Calculated properties

- AcPaMo2O8 (I-4): r2SCAN+U electron effective mass m_n* (density of states) 7.8 m0, N_C (300 K) 5.5e+20 per cm³, separation between the lowest conduction band and the next one of the same spin 0.00 eV, ΔE from CBM to opposite-spin CBM 0.15 eV, hole effective mass 5.5 m0, valence-band density-of-states effective mass 7.8 m0
- C3H4N4 (P21/c): r2SCAN+rVV10 electron effective mass m_n* (density of states) 4.8 m0, N_C (300 K) 2.7e+20 per cm³, energy offset of the second conduction band from the first 0.00 eV, hole effective mass 2.5 m0, valence-band density-of-states effective mass 2.6 m0, effective DOS N_v (T = 300 K) 1.1e+20 per cm³
- CsNa2Pb2Br7 (I4/mmm): r2SCAN+rVV10 electron effective mass m_n* (density of states) 0.65 m0, N_C (300 K) 1.3e+19 per cm³, energy offset of the second conduction band from the first 0.00 eV, hole effective mass 0.32 m0, valence-band density-of-states effective mass 0.81 m0, effective DOS N_v (T = 300 K) 1.8e+19 per cm³
- Na3PmTb2Te6 (C2/m): r2SCAN+rVV10 electron effective mass m_n* (density of states) 1.2 m0, N_C (300 K) 3.3e+19 per cm³, energy offset of the second conduction band from the first 0.32 eV, hole effective mass 0.53 m0, valence-band density-of-states effective mass 1.1 m0, effective DOS N_v (T = 300 K) 2.7e+19 per cm³
- PbCdMnCl6 (P-31c): r2SCAN+U+rVV10 electron effective mass m_n* (density of states) 3.1 m0, N_C (300 K) 1.4e+20 per cm³, separation between the lowest conduction band and the next one of the same spin 0.10 eV, hole effective mass 2.4 m0, valence-band density-of-states effective mass 3.1 m0, effective DOS N_v (T = 300 K) 1.4e+20 per cm³
- SrCuTaS4 (P21/m): r2SCAN+rVV10 electron effective mass m_n* (density of states) 4.5 m0, N_C (300 K) 2.4e+20 per cm³, energy offset of the second conduction band from the first 0.00 eV, hole effective mass 2.8 m0, valence-band density-of-states effective mass 3.5 m0, effective DOS N_v (T = 300 K) 1.7e+20 per cm³
- BiRuO4 (Cmcm): r²SCAN electron effective mass m_n* (density of states) 7.8 m0, N_C (300 K) 5.5e+20 per cm³, separation between the lowest conduction band and the next one of the same spin 0.00 eV, hole effective mass 3.0 m0, valence-band density-of-states effective mass 8.3 m0, effective DOS N_v (T = 300 K) 6e+20 per cm³
- CsInSnBr4 (I4mm): r2SCAN+rVV10 electron effective mass m_n* (density of states) 1.0 m0, N_C (300 K) 2.6e+19 per cm³, energy offset of the second conduction band from the first 0.00 eV, hole effective mass 0.17 m0, valence-band density-of-states effective mass 0.61 m0, effective DOS N_v (T = 300 K) 1.2e+19 per cm³